DFT results

According to HSE06 hybrid DFT, V_Zr-Hᵢ in baddeleyite (ZrO₂) (remark: the host may rearrange around v_Zr–H_i(-5); v_Zr–H_i(-5) may not be converged; at or just beyond a band edge in HSE06) has a (−5/−3) CTL above the VBM of 5.23 eV and a (−5/−3) CTL below the CBM of -0.02 eV.

At the r2SCAN+rVV10 with HSE06 band edges level, the point defect Inᵢ in wurtzite InSb (remark: further charges may be stable) shows a (0/+1) CTL above the VBM of 0.37 eV and a (0/+1) CTL below the CBM of 0.00 eV.

According to r2SCAN+rVV10 with HSE06 band edges, Al on Se's site in Al2Se3 in Cc (site 4a at 0.15 0.25 0.89) (remark: further charges may be stable) has a (+2/+3) CTL above the VBM of 0.44 eV, a (+2/+3) CTL below the CBM of 2.53 eV, a (+1/+2) CTL above the VBM of 0.72 eV, a (+1/+2) CTL below the CBM of 2.25 eV, a (0/+1) CTL above the VBM of 1.33 eV and a (0/+1) CTL below the CBM of 1.64 eV.

At the HSE06 hybrid DFT level, Se vacancy in Bi2Se2S in Pnma (site 4c at 0.22 0.25 0.3) (remark: further charges may be stable) shows a (0/+2) CTL above the VBM of 1.39 eV and a (0/+2) CTL below the CBM of 0.15 eV.

At the r2SCAN meta-GGA level, Al_Sc-V_Sc in bixbyite Sc₂O₃ (remark: the host may rearrange around Al_Sc–v_Sc(+2); the host may rearrange around Al_Sc–v_Sc(+1)) shows a (+1/+2) CTL above the VBM of 0.07 eV.

According to DD-RSH-CAM, the point defect Hᵢ in MgSc₂S₄ thiospinel has a (−1/+1) CTL above the VBM of 2.58 eV and a (−1/+1) CTL below the CBM of 0.66 eV.

At the r2SCAN+rVV10 with HSE06 band edges level, the point defect V_O in orthorhombic ScOCl in #59 shows a (+1/+2) CTL above the VBM of 2.75 eV, a (+1/+2) CTL below the CBM of 3.25 eV, a (0/+1) CTL above the VBM of 3.73 eV, a (0/+1) CTL below the CBM of 2.27 eV, a (−1/0) CTL above the VBM of 5.36 eV and a (−1/0) CTL below the CBM of 0.64 eV.

At the r2SCAN with HSE06 band edges level, the point defect Hᵢ in orthorhombic TiSn₇O₁₆ in #71 (remark: further charges may be stable) shows a (0/+1) CTL above the VBM of 2.81 eV and a (0/+1) CTL below the CBM of 0.58 eV.

According to r2SCAN with HSE06 band edges, the point defect Cl_O in tetragonal La₂Pd₂O₅ in #84 (Wyckoff site 8k, x = 0.2, y = 0.59, z = 0.24) has a (0/+1) CTL above the VBM of 2.12 eV, a (0/+1) CTL below the CBM of 0.75 eV, a (−1/0) CTL above the VBM of 2.39 eV and a (−1/0) CTL below the CBM of 0.49 eV.

According to HSE06 hybrid DFT, the point defect N_Se in orthorhombic Ba₂OSe in #31 has a (0/+1) CTL above the VBM of 0.70 eV, a (0/+1) CTL below the CBM of 2.20 eV, a (−1/0) CTL above the VBM of 1.58 eV and a (−1/0) CTL below the CBM of 1.32 eV.

According to HSE06 hybrid DFT, substitutional vanadium on the Mg site in chalcopyrite MgSiP₂ has a (0/+1) CTL above the VBM of 0.92 eV and a (0/+1) CTL below the CBM of 1.08 eV.

At the r2SCAN meta-GGA level, Li_Ga-Li_Ga in hexagonal GaN (remark: Li_Ga–Li_Ga(-4) may not be converged) shows a (−4/−3) CTL above the VBM of 2.30 eV.

According to r2SCAN with HSE06 band edges, the point defect P_Si in full-Heusler Fe₂TiSi has a (0/+1) CTL above the VBM of 1.92 eV and a (0/+1) CTL below the CBM of 0.01 eV.

According to r2SCAN meta-GGA, N_P-Hᵢ in 3C-GaP has a (0/+1) CTL above the VBM of 1.00 eV and a (−1/0) CTL above the VBM of 1.54 eV.

According to r2SCAN+rVV10 with HSE06 band edges, the point defect N_Se in hexagonal WMoTe₂Se₂ in #187 has a (−1/0) CTL above the VBM of 0.07 eV and a (−1/0) CTL below the CBM of 0.98 eV.

At the r2SCAN with HSE06 band edges level, Nb on Zn's site in ZnInGaO4 in R3m (remark: further charges may be stable) shows a (+2/+3) CTL above the VBM of 2.37 eV.

According to HSE06 hybrid DFT, P vacancy in Zn2Sn2AsP3 in C2 (site 4c at 0.25 0.26 0.77) (remark: further charges may be stable) has a (0/+1) CTL above the VBM of 0.60 eV, a (0/+1) CTL below the CBM of 0.80 eV, a (−1/0) CTL above the VBM of 0.92 eV and a (−1/0) CTL below the CBM of 0.47 eV.

At the HSE06 hybrid DFT level, the point defect Wᵢ in 2H-MoS₂ shows a (+2/+3) CTL above the VBM of 0.37 eV, a (+2/+3) CTL below the CBM of 1.08 eV, a (+1/+2) CTL above the VBM of 0.79 eV and a (+1/+2) CTL below the CBM of 0.66 eV.

At the HSE06 hybrid DFT level, K on Ba's site in BaAl(BO3)F2 in P-62c (remark: further charges may be stable) shows a (−1/0) CTL above the VBM of 0.72 eV and a (−1/0) CTL below the CBM of 7.58 eV.

According to r2SCAN with HSE06 band edges, the point defect Inᵢ in rhombohedral AgInS₂ in #166 (remark: further charges may be stable) has a (0/+1) CTL above the VBM of 0.90 eV and a (0/+1) CTL below the CBM of 0.01 eV.

According to DD-RSH-CAM, the point defect Sb_Te in monoclinic MgTeO₄ in #13 (remark: further charges may be stable) has a (−1/0) CTL above the VBM of 2.63 eV and a (−1/0) CTL below the CBM of 2.70 eV.

According to HSE06 hybrid DFT, Mg on Y's site in orthorhombic YF3 in Pnma (remark: further charges may be stable) has a (−1/0) CTL above the VBM of 1.49 eV and a (−1/0) CTL below the CBM of 8.76 eV.

At the r2SCAN with HSE06 band edges level, the point defect Sn_Sb in orthorhombic CuNiSbS₃ in #19 shows a (−1/0) CTL above the VBM of 0.16 eV and a (−1/0) CTL below the CBM of 1.26 eV.

At the r2SCAN+rVV10 with HSE06 band edges level, the point defect F_Se in triclinic ZnIn₂Te₃Se in #1 shows a (−1/+1) CTL above the VBM of 0.86 eV and a (−1/+1) CTL below the CBM of 0.78 eV.

At the r2SCAN+rVV10 with HSE06 band edges level, the point defect V_Nb in triclinic Nb₂S₉ in #2 (2i site at (0.41, 0.4, 0.36)) (remark: further charges may be stable; From another starting structure this defect rearranged the whole cell, so a lower form exists, its energies are upper limits, and its levels may be wrong) shows a (0/+1) CTL above the VBM of 0.07 eV, a (0/+1) CTL below the CBM of 1.97 eV, a (−2/−1) CTL above the VBM of 1.38 eV and a (−2/−1) CTL below the CBM of 0.66 eV.

According to HSE06 hybrid DFT, the point defect Te_Sb in anti-Ruddlesden-Popper Ca₄Sb₂O in #139 has a (0/+1) CTL above the VBM of 1.54 eV and a (0/+1) CTL below the CBM of 0.00 eV.

According to r2SCAN+rVV10 with HSE06 band edges, the point defect La_Hg in monoclinic HgCd₂S₃ in #9 (remark: further charges may be stable) has a (0/+1) CTL above the VBM of 1.51 eV and a (0/+1) CTL below the CBM of 0.01 eV.

According to r2SCAN with HSE06 band edges, the point defect Pᵢ in alpha-Si₃N₄ (remark: further charges may be stable) has a (+2/+3) CTL above the VBM of 0.66 eV, a (+2/+3) CTL below the CBM of 5.48 eV, a (+1/+2) CTL above the VBM of 1.98 eV, a (+1/+2) CTL below the CBM of 4.16 eV, a (0/+1) CTL above the VBM of 2.53 eV and a (0/+1) CTL below the CBM of 3.61 eV.

According to r2SCAN with HSE06 band edges, the point defect Li_Cd in orthorhombic Cu₂CdSiS₄ in #31 has a (−1/0) CTL above the VBM of 0.13 eV and a (−1/0) CTL below the CBM of 2.20 eV.

According to r2SCAN meta-GGA, the point defect Liᵢ in glassy La–Hf–O (18.2 at.% La, 18.2 at.% Hf and 63.6 at.% O) (averaged over sites) (remark: the same calculation in HSE06 failed its lab check; a learned potential made the glass) has a (0/+1) CTL above the VBM of 3.67 eV.

At the r2SCAN with HSE06 band edges level, the point defect Gd_Cu in orthorhombic BaCu₆Ge₂S₈ in #57 (Wyck. 8e, frac. coords [0.44, 0.59, 0.55]) (remark: further charges may be stable; 4f levels left out) shows a (0/+2) CTL above the VBM of 1.12 eV, a (0/+2) CTL below the CBM of 0.97 eV, a (−2/0) CTL above the VBM of 1.74 eV and a (−2/0) CTL below the CBM of 0.35 eV.

According to r2SCAN with HSE06 band edges, interstitial H in Li4Ta3NbO12 in R3 has a (0/+1) CTL above the VBM of 4.23 eV and a (0/+1) CTL below the CBM of 0.95 eV.